First-principles data

RhPd4Pt4 (Cm) was studied in PET-OMat-S (machine-learned potential), where its volume of the conventional unit cell (Z = 2) equals 274.7 Å³.

NaYBi6 (P4/mmm) was studied in DFT-PBEsol, where its unit cell volume (Z = 1) equals 231.9 Å³ and its volume per atom equals 28.98 Å³.

Within DFT-r2SCAN, SrTiO2(TeO3) (P21/c, no. 14) is found to have a volume of the conventional unit cell (32 atoms) of 440.6 Å³ and a volume per atom of 13.77 Å³.

ZnSiN2 (P-6m2, no. 187) was studied in PBE+D3(BJ), where its unit cell volume (4 atoms) equals 46.11 Å³.